Crystal & Space group & Method & Result \\
\hline
ordered In$_{0.5}$Ga$_{0.5}$As & P3m1, No. 156 & DFT-PBEsol & unit cell volume 101.8 Å³; number of atoms in the cell 4 \\
RuAu$_{2}$Cl$_{6}$ & C2/c, No. 15 & r2SCAN+rVV10 & unit cell volume 866.5 Å³; number of formula units Z 4 \\